Calculated properties

Within SevenNet-l3i5+D3(BJ) (machine-learned potential), trigonal Cl6CsCuIr (P312, trigonal) is found to have a B_0 of 22 GPa.
Within hybrid DFT (HSE06), orthorhombic ordered ZnSe0.75Te0.25 (Pmm2, orthorhombic) is found to have a theoretical bandgap energy of 2.02 eV.